Computed values

Formula  Symmetry  Method  Result
ZnInAlSe₄  I4̄  r2SCAN+rVV10  conduction-band density-of-states effective mass 0.19 mₑ; conduction-band effective DOS at 300 K 2.1e+18 per cm³; energy offset of the second conduction band from the first 0.88 eV; valence-band hole effective mass 0.76 mₑ; hole DOS mass m_dh 2.4 mₑ; valence-band effective DOS at 300 K 9.1e+19 per cm³
TaVO₅  Pnma  r2SCAN  conduction-band density-of-states effective mass 0.78 mₑ; conduction-band effective DOS at 300 K 1.7e+19 per cm³; energy offset of the second conduction band from the first 0.08 eV; valence-band hole effective mass 2.7 mₑ; hole DOS mass m_dh 5.8 mₑ; valence-band effective DOS at 300 K 3.5e+20 per cm³
troilite FeS  -  r2SCAN  conduction-band density-of-states effective mass 13 mₑ; conduction-band effective DOS at 300 K 1.2e+21 per cm³; energy distance to the next-lowest conduction band with the same spin orientation 0.00 eV; valence-band hole effective mass 5.6 mₑ; hole DOS mass m_dh 14 mₑ; valence-band effective DOS at 300 K 1.3e+21 per cm³